Calculated properties

According to DFT-r2SCAN, Ti2Ag3 (P4/nmm) has a convex hull distance ΔE_hull of 64 meV atom⁻¹, an atomisation energy per atom of 3.58 eV atom⁻¹, an electronic density of states at the Fermi level N(EF) of 0.41 per eV per atom, a bare linear specific-heat coefficient γb of 4.85 mJ/(mol K²) and a crystallographic density Dx of 8.24 g cm⁻³.

According to r2SCAN+rVV10, harmonic, Sc2SbTe (P63/mmc) has a phonon cutoff frequency from r2SCAN of 234 1/cm, a lattice vibrational entropy (r2SCAN, T = 298 K) of 142.8 J/(mol K), a frequency of the most unstable phonon mode from r2SCAN (negative, or 0 if all modes are stable) of 0 1/cm, a r2SCAN rms vibrational amplitude of Te per Cartesian direction at 0 K of 0.0366 angstrom, a Te phonon band center from r2SCAN of 111 1/cm and a mean force constant of Te (r2SCAN) of 102 N/m.